| Formula | Space group | Theory | Remark | Result |
|---|---|---|---|---|
| scandium titanium iridium boride Sc2TiIr5B2 | P4/mbm | PBEsol | - | total magnetic moment 0.00 μB/formula unit |
| hafnium cobalt antimonide Hf4CoSb2 | I4/mcm | PBE | - | net moment per formula unit 0.00 μB |
| IrSi5P3 | P1 | r2SCAN | - | total magnetic moment 0.00 μB/formula unit |
| MnP-type iron arsenide | Pnma | r2SCAN | - | total magnetic moment 0.00 μB/formula unit |
| ErAl2Ge2 | P-3m1 | r2SCAN | 4f moments left out | magnetic moment 0.00 μB per formula unit |
| IrBe2 intermetallic | P63/mmc | PBE | - | total spin moment 0.00 μB/formula unit |
| scandium zirconium silicide ScZr2Si3 | Cmcm | PBE | - | magnetic moment 0.00 μB per formula unit |
| ZnCu2SiTe3S | Cm | r2SCAN | - | total spin moment 0.00 μB per formula unit |
| copper mercury bromide Cu2HgBr4 | I-42m | r2SCAN+rVV10 | - | total magnetic moment per formula unit 0.00 μB |
| Al4Cu4Si7P12Se4 | P1 | HSE06 | - | net magnetic moment 0.00 μB/formula unit |
| manganese vanadium oxide Mn5VO8 | C2/m | r2SCAN+U | - | net moment 4.00 μB/formula unit |
| strontium calcium bismuth nitride SrCa2BiN3 | C2/m | r2SCAN | - | total magnetic moment 0.00 μB per formula unit |
| Ga6Ni2B4O17 | Cm | r2SCAN | another spin order may be lower | net magnetic moment 4.00 μB per formula unit |
| Ag2Co7Sn3 | P3m1 | PBEsol | another spin order may be lower | magnetic moment per formula unit 8.19 μB |
| Ti24Nb25Ge23 | Pm | r2SCAN | - | total magnetic moment per formula unit 0.00 μB |
| alpha-MnMoO4-type chromium vanadate | - | LDA+U | other calculations of this phase find no net moment | magnetic moment per formula unit 3.0 μB |
| TiCrPt6 intermetallic | P4/mmm | r2SCAN | - | magnetic moment 3.27 μB/formula unit |
| MnFe2 intermetallic | Fmmm | PBE | another spin order may be lower | magnetic moment 5.15 μB/formula unit |
| Ni2Rh intermetallic | Immm | r2SCAN | - | total spin moment 2.6 μB/formula unit |
| plutonium tungsten boride PuWB3 | P21/m | r2SCAN | - | total magnetic moment 0.00 μB/formula unit |
| BiAsO3 | P21 | r2SCAN+D4 | - | magnetic moment 0.00 μB per formula unit |
| Y6Rh2Bi | Immm | r2SCAN | - | magnetic moment 0.5 μB/formula unit |
| V2Mg7NaO9F | P4/mmm | r2SCAN | - | magnetic moment 0.00 μB per formula unit |
| Sn2Pb2Tl2Pd6Cs3 | P-3m1 | r2SCAN+rVV10 | - | total magnetic moment per formula unit 0.00 μB |